First-principles data

Within r²SCAN+rVV10 shifted to the HSE06 gap, C4H6O7Sr (space group P21) is found to have a refractive index at 589 nm (at 25° from c) of 1.59, a refractive index at 589 nm (at 17° from a) of 1.59 and a refractive index at 589 nm (along b) of 1.60.

RbKIn2O2 (space group Cm) was studied in r²SCAN shifted to the HSE06 gap, where its refractive index at 589 nm (at 33° from a) equals 2.59, its refractive index at 589 nm (at 17° from c) equals 2.79 and its refractive index at 589 nm (along b) equals 3.08.